DFT (r2SCAN) run on Sc4RhPd2 (space group R-3m) finished: mean net atomic charge of Sc from Bader analysis = 1.53 e, mean net atomic charge of Rh from Bader analysis = -1.75 e, mean net atomic charge of Pd from Bader analysis = -2.18 e
DFT (r2SCAN) run on PdVS2 (space group R3m) finished: nearest-neighbour bond length d(V–S) = 2.33 Å, nearest-neighbour bond length d(Pd–S) = 2.37 Å
hybrid DFT (HSE06) run on BaO (space group F-43m) finished: volume per atom = 25.8 Å^3/atom
DFT (r2SCAN) run on AgCrZrS4 (space group P2/m) finished: spacing between the uppermost valence band and the next one of like spin = 0.08 eV
DFT (r2SCAN) run on Sr2CuWO6 (space group C2/m) finished: formation energy = -2.50 eV per atom
r2SCAN+rVV10 shifted to the HSE06 gap run on Tl3YbS3 (space group P21/m) finished: real part of the refractive index at 589 nm with the electric field 13° off the b axis = 1.97, refractive index n at 14° from [100] (λ = 589 nm) = 1.70, RI at 589 nm (7° from the c axis) = 2.68
DFT (r2SCAN) run on CaYCuAs2 (space group P63mc) finished: imaginary dielectric function ε2 (interband only) at 3 eV = 8.6, imaginary dielectric function ε2 (interband only) at 5 eV = 7.7
DFT (r2SCAN) run on BaRu4Si4 (space group P42/n) finished: reflectivity (450 nm) = 42 %, reflectivity (550 nm) = 46 %, reflectivity (633 nm) = 46 %, reflectivity (650 nm) = 45 %
hybrid DFT (HSE06) run on SrLaMgTaO6 (space group Pc), V_Mg finished: (4+/3+) CTL above the VBM = 0.58 eV, (4+/3+) CTL below the CBM = 5.22 eV, (3+/2+) CTL above the VBM = 0.94 eV, (3+/2+) CTL below the CBM = 4.86 eV, (2+/2−) CTL above the VBM = 1.28 eV, (2+/2−) CTL below the CBM = 4.52 eV
r2SCAN with HSE06 band edges run on Sr6Y2Al4O15 (space group No. 5), manganese-on-yttrium substitution, growth conditions giving the lowest defect formation energy finished: energy of formation for net charge +4 with the electron chemical potential at the VBM = 0.10 eV, energy of formation for net charge -1 with the electron chemical potential at the VBM = 3.89 eV
mTASK run on BaInGeH (space group P3m1) finished: mh* (harmonic average over directions) = 0.102 m0
r2SCAN+U run on RbNpTiO5 (space group C2/c) finished: magnetization M = 0.25 μ_B/atom
DFT (r2SCAN) run on HfSiO4 (space group I41/amd), Ti_Hf-P_Si pair finished: metastable (3−/4−) CTL above the VBM = 6.07 eV
hybrid DFT (HSE06) run on SrNi2TeO6 (space group R3) finished: calculated smallest valence-to-conduction band separation at the same k-point = 3.35 eV, calculated electronic band gap Eg with SOC included = 3.35 eV
DFT (r2SCAN) run on 4H-SiC, S_C-Ge_Si pair finished: relative energy of the most stable configuration found at 3.61 Å separation (q = +2, closest pair set to zero) = -0.09 eV, relative energy of the most stable configuration found at 3.62 Å separation (q = +2, closest pair set to zero) = -0.10 eV
DFT-PBEsol run on BaZrSi2O7 (space group C2), on the lattice of SrZrSi2O7 finished: lowest optical phonon frequency at Γ (imaginary shown as negative) = -27.18 cm⁻¹, one-third of the trace of the high-frequency dielectric tensor = 3.584, long-wavelength index of refraction (isotropic average) = 1.893